Calculated properties

Task: estimate the r2SCAN+rVV10 shifted to the HSE06 gap result for Tl2TbBiS4 [P2/m] (remark: 4f levels left out).
Answer: calculated onset above band gap 0.64 eV, onset of direct absorption at 10 per μm 2.66 eV, direct absorption at 589 nm 2.7 per μm and efficiency of an ideal solar cell 0.5 μm thick by direct absorption 15.5 %

Q: What does r2SCAN shifted to the HSE06 gap give for Hf3Au4Sn4 [I-42m]?
A: The calculated onset above band gap is 0.76 eV, the onset of direct absorption at 10 per μm is 1.63 eV, the direct absorption at 589 nm is 63 per μm and the efficiency of an ideal solar cell 0.5 μm thick by direct absorption is 9.2 %.

Q: What does r2SCAN shifted to the HSE06 gap give for CaGdCuSe2S [Cmcm]?
A: The calculated onset above band gap is 0.62 eV, the onset of direct absorption at 10 per μm is 3.16 eV, the direct absorption at 589 nm is 0.00 per μm and the efficiency of an ideal solar cell 0.5 μm thick by direct absorption is 10.4 %.

Q: What does r2SCAN+rVV10 shifted to the HSE06 gap give for KSnVSe4 [Pm]?
A: The calculated onset above band gap is 0.18 eV, the onset of direct absorption at 10 per μm is 1.67 eV, the direct absorption at 589 nm is 4.1 per μm and the efficiency of an ideal solar cell 0.5 μm thick by direct absorption is 27.3 %.

Q: What does r2SCAN shifted to the HSE06 gap give for YCu2O4 [C2/c]?
A: The calculated onset above band gap is 0.05 eV, the onset of direct absorption at 10 per μm is 1.92 eV, the direct absorption at 589 nm is 16 per μm and the efficiency of an ideal solar cell 0.5 μm thick by direct absorption is 21.1 %.

Task: estimate the r2SCAN shifted to the HSE06 gap result for double perovskite Sr2CaIrO6.
Answer: calculated onset above band gap 0.41 eV, onset of direct absorption at 10 per μm 2.37 eV, direct absorption at 589 nm 0.48 per μm and efficiency of an ideal solar cell 0.5 μm thick by direct absorption 16.0 %

Q: What does r2SCAN+rVV10 shifted to the HSE06 gap give for Fr2SnAt2Cl2 [I4/mmm]?
A: The calculated onset above band gap is 0.00 eV, the onset of direct absorption at 10 per μm is 3.07 eV, the direct absorption at 589 nm is 3.4 per μm and the efficiency of an ideal solar cell 0.5 μm thick by direct absorption is 21.4 %.

Task: estimate the r2SCAN shifted to the HSE06 gap with spin–orbit coupling result for CsPbAs [R3m].
Answer: calculated onset above band gap 0.07 eV, onset of direct absorption at 10 per μm 1.48 eV, direct absorption at 589 nm 19 per μm and efficiency of an ideal solar cell 0.5 μm thick by direct absorption 13.7 %

Task: estimate the r2SCAN+rVV10 shifted to the HSE06 gap result for Na3Sr3AlP4 [P63mc].
Answer: calculated onset above band gap 0.21 eV, onset of direct absorption at 10 per μm 2.85 eV, direct absorption at 589 nm 1.9 per μm and efficiency of an ideal solar cell 0.5 μm thick by direct absorption 21.3 %

Q: What does r2SCAN+rVV10 shifted to the HSE06 gap give for C14H13N3O4S2 [P-1]?
A: The calculated onset above band gap is 0.12 eV, the onset of direct absorption at 10 per μm is 2.95 eV, the direct absorption at 589 nm is 0.00 per μm and the efficiency of an ideal solar cell 0.5 μm thick by direct absorption is 4.6 %.

Task: estimate the r2SCAN+U shifted to the HSE06 gap result for MnNbVO6 [Pca21].
Answer: calculated onset above band gap 0.20 eV, onset of direct absorption at 10 per μm 2.49 eV, direct absorption at 589 nm 0.00 per μm and efficiency of an ideal solar cell 0.5 μm thick by direct absorption 14.9 %

Task: estimate the r2SCAN+rVV10 shifted to the HSE06 gap result for TiSiTe3 [R-3].
Answer: calculated onset above band gap 0.30 eV, onset of direct absorption at 10 per μm 1.46 eV, direct absorption at 589 nm 44 per μm and efficiency of an ideal solar cell 0.5 μm thick by direct absorption 24.1 %

Q: What does r2SCAN+rVV10 shifted to the HSE06 gap give for CsAgAu2Se2 [C2/m]?
A: The calculated onset above band gap is 0.39 eV, the onset of direct absorption at 10 per μm is 3.13 eV, the direct absorption at 589 nm is 0.00 per μm and the efficiency of an ideal solar cell 0.5 μm thick by direct absorption is 9.6 %.

Task: estimate the r2SCAN+rVV10 shifted to the HSE06 gap result for Sc2Se3 [P-3m1].
Answer: calculated onset above band gap 0.86 eV, onset of direct absorption at 10 per μm 2.94 eV, direct absorption at 589 nm 0.00 per μm and efficiency of an ideal solar cell 0.5 μm thick by direct absorption 4.5 %

Q: What does r2SCAN shifted to the HSE06 gap give for K2TlPu3O12 [R-3m]?
A: The calculated onset above band gap is 0.32 eV, the onset of direct absorption at 10 per μm is 2.58 eV, the direct absorption at 589 nm is 0.00 per μm and the efficiency of an ideal solar cell 0.5 μm thick by direct absorption is 12.4 %.

Task: estimate the r2SCAN+rVV10 shifted to the HSE06 gap result for C16H8F2N2O2 [P21/c].
Answer: calculated onset above band gap 0.10 eV, onset of direct absorption at 10 per μm 1.56 eV and efficiency of an ideal solar cell 0.5 μm thick by direct absorption 23.4 %

Task: estimate the r2SCAN+U shifted to the HSE06 gap result for Co2CrO5 [C2/c].
Answer: calculated onset above band gap 0.00 eV, onset of direct absorption at 10 per μm 1.57 eV and efficiency of an ideal solar cell 0.5 μm thick by direct absorption 31.7 %

Q: What does r2SCAN shifted to the HSE06 gap give for BaAg(SeO4)2 [P-1]?
A: The calculated onset above band gap is 0.11 eV, the onset of direct absorption at 10 per μm is 3.11 eV, the direct absorption at 589 nm is 0.00 per μm and the efficiency of an ideal solar cell 0.5 μm thick by direct absorption is 11.3 %.

Q: What does r2SCAN+U shifted to the HSE06 gap give for V4O7F5 [P1]?
A: The calculated onset above band gap is 0.01 eV, the onset of direct absorption at 10 per μm is 2.58 eV, the direct absorption at 589 nm is 0.00 per μm and the efficiency of an ideal solar cell 0.5 μm thick by direct absorption is 11.1 %.

Task: estimate the r2SCAN+rVV10 shifted to the HSE06 gap result for Tl3NdSm2S6 [C2/m] (remark: 4f levels left out).
Answer: calculated onset above band gap 0.82 eV, onset of direct absorption at 10 per μm 3.77 eV, direct absorption at 589 nm 0.00 per μm and efficiency of an ideal solar cell 0.5 μm thick by direct absorption 3.2 %

Task: estimate the r2SCAN+rVV10 shifted to the HSE06 gap result for Na2Tl3GaBr6 [C2/m].
Answer: calculated onset above band gap 0.10 eV, onset of direct absorption at 10 per μm 3.73 eV, direct absorption at 589 nm 0.00 per μm and efficiency of an ideal solar cell 0.5 μm thick by direct absorption 7.6 %

Q: What does r2SCAN shifted to the HSE06 gap give for Cm2MoN4 [Fddd]?
A: The calculated onset above band gap is 0.38 eV, the onset of direct absorption at 10 per μm is 3.05 eV, the direct absorption at 589 nm is 0.31 per μm and the efficiency of an ideal solar cell 0.5 μm thick by direct absorption is 15.5 %.

Task: estimate the r2SCAN+U+rVV10 shifted to the HSE06 gap result for Na2SrMnBr8 [P2/m].
Answer: calculated onset above band gap 0.19 eV, onset of direct absorption at 10 per μm 0.97 eV, direct absorption at 589 nm 20 per μm and efficiency of an ideal solar cell 0.5 μm thick by direct absorption 17.1 %

Q: What does r2SCAN+rVV10 shifted to the HSE06 gap give for C12H9ClMnN8 [P-1]?
A: The calculated onset above band gap is 0.13 eV, the onset of direct absorption at 10 per μm is 3.77 eV, the direct absorption at 589 nm is 0.00 per μm and the efficiency of an ideal solar cell 0.5 μm thick by direct absorption is 4.8 %.

Task: estimate the r2SCAN shifted to the HSE06 gap result for Ho2ZrS5 [Pnma] (remark: 4f levels left out).
Answer: calculated onset above band gap 0.47 eV, onset of direct absorption at 10 per μm 3.02 eV, direct absorption at 589 nm 0.080 per μm and efficiency of an ideal solar cell 0.5 μm thick by direct absorption 10.8 %

Q: What does r2SCAN+rVV10 shifted to the HSE06 gap give for Ca2GeSe4 [P21]?
A: The calculated onset above band gap is 0.34 eV, the onset of direct absorption at 10 per μm is 3.08 eV, the direct absorption at 589 nm is 0.00 per μm and the efficiency of an ideal solar cell 0.5 μm thick by direct absorption is 8.2 %.

Q: What does r2SCAN shifted to the HSE06 gap give for LuHPo [P-6m2]?
A: The calculated onset above band gap is 0.44 eV, the onset of direct absorption at 10 per μm is 2.89 eV, the direct absorption at 589 nm is 0.00 per μm and the efficiency of an ideal solar cell 0.5 μm thick by direct absorption is 13.0 %.

Q: What does r2SCAN+U shifted to the HSE06 gap give for Tl2NiTiO6 [C2/m]?
A: The calculated onset above band gap is 0.56 eV, the onset of direct absorption at 10 per μm is 2.92 eV, the direct absorption at 589 nm is 0.69 per μm and the efficiency of an ideal solar cell 0.5 μm thick by direct absorption is 15.5 %.

Task: estimate the r2SCAN+rVV10 shifted to the HSE06 gap result for Cs4Fe2S5 [P-1].
Answer: calculated onset above band gap 0.05 eV, onset of direct absorption at 10 per μm 3.02 eV, direct absorption at 589 nm 0.00 per μm and efficiency of an ideal solar cell 0.5 μm thick by direct absorption 10.1 %

Q: What does r2SCAN shifted to the HSE06 gap with spin–orbit coupling give for K2YbI4 [I4/mmm]?
A: The calculated onset above band gap is 0.00 eV, the onset of direct absorption at 10 per μm is 6.75 eV, the direct absorption at 589 nm is 0.00 per μm and the efficiency of an ideal solar cell 0.5 μm thick by direct absorption is 11.4 %.

Q: What does r2SCAN+U+rVV10 shifted to the HSE06 gap give for beta-TiBr3 [P63/mcm]?
A: The calculated onset above band gap is 0.11 eV, the onset of direct absorption at 10 per μm is 3.66 eV, the direct absorption at 589 nm is 0.00 per μm and the efficiency of an ideal solar cell 0.5 μm thick by direct absorption is 6.9 %.

Task: estimate the r2SCAN+rVV10 shifted to the HSE06 gap result for C14H12N4O4 [P-1].
Answer: calculated onset above band gap 0.07 eV, onset of direct absorption at 10 per μm 2.58 eV, direct absorption at 589 nm 0.00 per μm and efficiency of an ideal solar cell 0.5 μm thick by direct absorption 10.6 %